Simulation summary

| crystal | space group | method | remark | result |
|---|---|---|---|---|
| CaAg2Ge2 | P4/nmm | DFT-r2SCAN | - | cell volume V 206.6 Å³; number of formula units Z 2 |
| Tm3AuC | Pm-3m, no. 221 | DFT-r2SCAN | - | cell volume V 106.3 Å³; number of formula units Z 1 |
| Sn3Te4 | R-3m, no. 166 | r²SCAN+rVV10 | - | cell volume V (hexagonal axes) 669.3 Å³; number of formula units Z 3; volume per atom 31.87 Å³ |
| Sc3AlN4 | R-3m, no. 166 | DFT-HSE06 | - | volume of the conventional unit cell (hexagonal axes) 252.7 Å³; number of formula units Z 3; volume per atom 10.53 Å³ |
| Sc6S5 | C2/m, no. 12 | PET-OMAD-S (machine-learned potential) | - | unit cell volume (22 atoms) 394.8 Å³; volume per atom 17.95 Å³ |
| BaCa2S3 | Immm | DFT-r2SCAN | - | unit cell volume (12 atoms) 333.3 Å³; volume per atom 27.77 Å³ |
| Be2InN2Cl | P-6m2, no. 187 | PET-OMAD-S+D3(BJ) (machine-learned potential) | - | cell volume 64.27 Å³; number of formula units Z 1 |
| carborundum (SiC) | P3m1, no. 156 | GFN1-xTB (tight binding) | doubtful: it relaxed to a cell whose proportions differ from the given one's by over 8% | unit cell volume 71.38 Å³; number of formula units Z 3 |